Simulation summary

orthorhombic RhNi₂ in Immm / r²SCAN / bulk modulus: 229 GPa